Task: estimate the HSE result for double perovskite MoZnBa<sub>2</sub>O<sub>6</sub>.
Answer: enthalpy of formation -2.38 eV atom⁻¹

When unstrained CdS (sphalerite, F-43m) is measured, the band gap is 2.4 eV.
Task: estimate the GW (G0W0 from PBE) result for cubic cadmium sulphide (F-43m) (+2.4% (001) biaxial strain).
Answer: computed E<sub>g</sub> 1.78 eV

Q: What does MACE-MPA-0 (machine-learned potential) give for HfZrB2 (P4/mmm)?
A: The volume is 14.6 Å^3/atom.

Q: What does r²SCAN give for AlGaY (P-6m2)?
A: The magnetic moment is 0.00 μ_B/atom.